Simulation summary

At the r²SCAN+rVV10 level, antimony chloride oxide (SbOCl) in No. 148 shows a volume of the unit cell (hexagonal axes) of 2582 Å³, a number of formula units Z of 36 and a volume per atom of 23.91 Å³.
According to DFT-r2SCAN, HfZrO4 in I41/a has a volume of the unit cell (24 atoms) of 267.0 Å³.
At the MACE-MPA-0 (machine-learned potential) level, silver antimony ditelluride (AgSbTe2) in No. 131 shows a volume of the unit cell of 458.0 Å³ and a number of formula units Z of 4.
According to DFT-r2SCAN, Fe3Mn3P4Sc in No. 187 has a volume of the unit cell (Z = 1) of 136.3 Å³ and a volume per atom of 12.39 Å³.